Compound & Symmetry & Theory & Result \\
\hline
Fe3 Ga2 Ir3 & No. 122 & r2SCAN & unit cell volume (32 atoms) 423.7 Å³ \\
Co3 Ni1 Pt4 & No. 123 & r2SCAN & volume of the conventional unit cell 106.7 Å³; number of formula units Z 1; volume per atom 13.34 Å³ \\
Ba2YAuO6 & Fm-3m & r2SCAN & cell volume 590.2 Å³; number of atoms in the cell 40 \\
In2 S1 Te1 & No. 40 & MACE-MPA-0 (machine-learned potential) & unit cell volume 994.0 Å³; number of formula units Z 8 \\
Au3Ag2 & C2/m & EAM (force field) & volume of the unit cell 167.8 Å³; number of atoms in the cell 10 \\
Cs1 H2 Na1 O2 & No. 6 & PBEsol & cell volume 107.8 Å³; number of atoms in the cell 6 \\
LaYCu2Si2 & P-3m1 & r2SCAN & conventional cell volume (6 atoms) 119.8 Å³ \\
ZrSi2O6 & C2 & r2SCAN & unit-cell volume 276.8 Å³; number of atoms in the cell 18; volume per atom 15.38 Å³ \\